Computed values

| crystal | space group | system | method | remark | result |
|---|---|---|---|---|---|
| Ga1 Sr1 Zn3 | I4mm | -0.75% biaxial strain in the (110) plane | DFT (r2SCAN) | - | volume 19.9 Å3/atom |
| P3121 GaPO4(10-10) on R-3c Ga2O3(01-12), fit 2 | - | - | r2SCAN+rVV10 | - | work of separation per unit area 1.10 J/m2; minimum interfacial distance 1.83 Å |
| MgLa2Y | P4mm | - | MACE-MPA-0 (machine-learned potential) | - | min. optical phonon freq. at Γ (imag. as negative) 61.29 cm⁻¹ |
| SiO<sub>2</sub>/HfO<sub>2</sub> (amorphous, oxide dipole layer with Ba/Ac = 75/25) | - | - | DFT (r2SCAN) | a learned potential made the glass | ΔV<sub>th</sub> -1.21 V; increase in stack thickness 3.16 Å; energy per cation with respect to the bulk crystalline oxide -1.26 eV |